First-principles data

a-Ge10Sb35Se55 (at.%)
functional: r²SCAN+rVV10
remark: a learned potential made the glass
dens.: 5.111 g/cm³
elastic modulus (E): 21.266 GPa
CN_avg: 2.623
average nearest-neighbor bond length: 2.607 angstrom
E_form: -0.157 eV per atom

orthorhombic ScCoB4 (scandium cobalt boride) (Pbam)
functional: DFT (r2SCAN)
average partial charge on scandium by Bader partitioning: 1.69 e
average partial charge on cobalt by Bader partitioning: 0.27 e
average partial charge on boron by Bader partitioning: -0.49 e